Calculated properties

ScInAl2N4 in P2/m, -1% biaxial strain in the (001) plane
functional: r2SCAN
energy difference ΔE with respect to the unstrained lattice: 3.806 meV atom⁻¹
average in-plane stress (tensile positive): -5.801 GPa